RbBaBr3 (space group R3c)
functional: HSE06
computed band gap E$_{g}$: 5.69 eV

Ta5Sn (space group Cmmm)
functional: OFR2
cell volume per atom: 18.2 Å³/atom

BaAu$_{2}$GeTe$_{2}$Se$_{2}$ (space group C2)
functional: r2SCAN+rVV10
V$_{zz}$ at the Ba nucleus: -4.60 ×10²¹ V/m²
η$_{Q}$(Ba): 0.79
Ba NQCC (absolute value): 26.3 MHz
max. NQR freq. (Ba): 14.4 MHz
V$_{zz}$ at the Ge nucleus: -0.97 ×10²¹ V/m²
η$_{Q}$(Ge): 0.93

TaMo$_{4}$ (space group R$\bar{3}$m)
functional: EAM (force field)
remark: without LO-TO splitting
highest optical phonon frequency at Γ: 254 1/cm

Mn$_{2}$Co$_{4}$B$_{3}$ (space group Pmma), double counting: fixed, bands: r2scan, kelvin: 600
functional: r2SCAN+DMFT at 600 K with a fixed double counting, paramagnetic
band gap of the paramagnetic state from DMFT: 0.0 eV
instantaneous local moment from dynamical mean-field theory: 2.63 μB

Sr2InSbO6 (space group C2/m)
functional: TASK
electron band mass: 0.37 m₀

SrBi$_{6}$O$_{4}$(PO$_{4}$)$_{4}$ (space group P$\bar{1}$), CB electrons
functional: r2SCAN+SOC
maximum PF/τ at room temperature: 9.9 ×10¹⁰ W/(m K² s)
maximum PF/τ at 600 K: 12 ×10¹⁰ W/(m K² s)
maximum PF/τ at 900 K: 12 ×10¹⁰ W/(m K² s)

Ba$_{3}$In$_{4}$ (space group Immm)
functional: r2SCAN
Bader partial charge averaged over Ba sites: 1.21 e
Bader partial charge averaged over In sites: -0.90 e

HfZrO$_{4}$ (space group Pc), substitutional Si impurity at the Hf site complexed with a Hf vacancy, ordered alloy
functional: PBE0
remark: Si_Hf–v_Hf(-4) may not be converged; v_Hf can rearrange into a lower defect
E$_{b}$ (($\mathrm{Si_{Hf}}$-$\mathrm{V_{Hf}}$)[4-] formed from $\mathrm{Si_{Hf}}$[0] + $\mathrm{V_{Hf}}$[4-], energy cost of separating the pair): 1.32 eV

Hf$_{2}$CuGe$_{2}$ (space group C2/m)
functional: r2SCAN
44 component of the elastic stiffness tensor in Voigt notation: 107 GPa
55 component of the elastic stiffness tensor in Voigt notation: 70.5 GPa
66 component of the elastic stiffness tensor in Voigt notation: 88.7 GPa
15 component of the elastic stiffness tensor in Voigt notation: -1.2 GPa
25 component of the elastic stiffness tensor in Voigt notation: 2.7 GPa
35 component of the elastic stiffness tensor in Voigt notation: -0.3 GPa

Mg$_{2}$Pd$_{2}$Si (space group C2/c)
functional: r2SCAN
V$_{zz}$ at the Mg nucleus: 1.13 ×10²¹ V/m²
η$_{Q}$(Mg): 0.95
Mg NQCC (absolute value): 5.41 MHz
max. NQR freq. (Mg): 1.44 MHz
V$_{zz}$ at the Pd nucleus: -11.5 ×10²¹ V/m²
η$_{Q}$(Pd): 0.42

VRuCoGa (space group P4mm), (110) surface, 4.2 Å film
functional: rev-vdW-DF2
magnetic moment per atom: 0.00 μB per atom

Ti2Pt2Pd2InAl (space group P-4m2)
functional: MACE-MPA-0 (machine-learned potential)
remark: doubtful: it relaxed to a cell whose proportions differ from the given one's by over 8%
heat of formation: -0.80 eV per atom

Ge5Si3 (space group P-4m2)
functional: r2SCAN
cell volume per atom: 21.7 Å³/atom

TaVPt$_{2}$ (space group Cmmm)
functional: r2SCAN
Fermi-level DOS projected onto Ta 5d orbitals (per eV per Ta atom): 0.64
Fermi-level DOS projected onto V 3d orbitals (per eV per V atom): 0.79
Fermi-level DOS projected onto Pt 5d orbitals (per eV per Pt atom): 0.23

LaCeF$_{6}$ (space group Amm2)
functional: r2SCAN+U shifted to the HSE06 gap
RI at 589 nm (along a): 1.60
refractive index for 589 nm light polarised parallel to the b-axis: 1.60
refractive index n$_{c}$ at 589 nm: 1.59

Ge2S3 (space group Pnma)
functional: r2SCAN+rVV10
energy separation ΔE to the next valence band: 0.11 eV

Fm-3m Pt(100) on Imma Zn2SnO4(001) [spinel (100)]
functional: r2SCAN+rVV10
remark: this method failed a lab check: work of separation
ideal work of separation: 1.92 J/m2

RbIn$_{5}$S$_{8}$ (space group C2/m)
functional: r2SCAN+rVV10
D$_{calc}$: 4.60 g/cm³
ΔE vs. competing phases: -4 meV atom⁻¹
cohesive energy: 3.67 eV per atom

MgLa2SiO6 (space group R-3)
functional: GAM
K$_{0}$: 152 GPa

Y$_{2}$TaC$_{2}$ (space group C2/c)
functional: r2SCAN
Bader volume averaged over Y sites: 16.2 Å^3
Bader volume averaged over Ta sites: 21.1 Å^3
Bader volume averaged over C sites: 16.6 Å^3

Au2TiSn (space group P4/mmm)
functional: r2SCAN
CIELAB lightness: 78
a*: -1
CIELAB yellow-blue coordinate b*: 1
CIE 1976 a,b chroma: 2

CaY$_{3}$Se$_{4}$ (space group I4/mmm)
functional: r2SCAN+rVV10
magnetic moment per atom: 0.00 μB per atom

Ca$_{4}$RhAu$_{3}$ (space group R$\bar{3}$m)
functional: r2SCAN
ε′(633 nm): -13
ε″(633 nm): 12

Cs$_{2}$Pd$_{3}$PtSe$_{6}$ (space group R$\bar{3}$m), temperature: 300, carriers: electrons, doping: 19
functional: r2SCAN
second-best-axis μ$_{n}$ at room temperature computed with AMSET: 39 cm2/V·s
fraction of electron scattering due to polar phonons in the pure crystal at room temperature: 98 %
polar optical phonon scattering rate of electrons in the pure crystal at room temperature: 80.0 per ps
electron mobility at n = 10¹⁹ cm⁻³ and 300 K (AMSET): 46 cm2/V·s
n-type electrical conductivity from AMSET at a carrier density of 10¹⁹ cm⁻³ and T = 300 K: 74 S/cm
AMSET-calculated best-axis power factor (PF) at room temperature, maximized over electron concentration: 84.8 μW/(cm K²)

C8H16O5Sn (space group C2/c)
functional: r2SCAN+rVV10
energy above the convex hull: 119 meV atom⁻¹
cohesive energy: 4.40 eV per atom
D$_{calc}$: 1.93 g/cm³
energy of formation including the spin-orbit interaction: -0.503 eV per atom

Tl2CdSnTe4 (space group I-42m)
functional: r2SCAN+rVV10
largest phonon frequency in the Brillouin zone: 194 1/cm
maximum ω$_{LO}$(Γ): 194 1/cm
phonon band center: 81 1/cm
Debye temperature from the mean phonon frequency: 156 K
max. phononic bandgap width: 23 1/cm
zero-point vibrational energy (ZPVE): 15.1 meV atom⁻¹

MgHgS$_{2}$ (space group R$\bar{3}$m), (0001) plane strained biaxially by +1%
functional: PBEsol
softest optical mode frequency at q = 0 (negative if unstable): 83.12 1/cm
mean electronic dielectric constant ε$_{∞}$: 5.939
static refractive index n(0) averaged over directions: 2.437
Δn (n$_{e}$ − n$_{o}$): 0.892

BaCaSe$_{2}$O$_{6}$ (space group R$\bar{3}$)
functional: r2SCAN
remark: without LO-TO splitting
highest optical phonon frequency at Γ: 797 1/cm

YRuSi (space group P-6m2)
functional: r2SCAN+SOC
near-Fermi-level density of states (DOS, window half-width ≈ 0.2 eV): 0.716 states/eV per atom
average band velocity magnitude at E$_{F}$: 3.881 10⁵ m/s

BeZn3S3Se (space group Cm)
functional: PBEsol
cell volume per atom: 18.7 Å³/atom

(110)-oriented Ti$_{4}$Ga$_{5}$Sn surface (space group P4/m), 4.5-Å-thick slab
functional: PBEsol
near-Fermi-level density of states (DOS, window half-width ≈ 0.2 eV): 1.380 states/eV per atom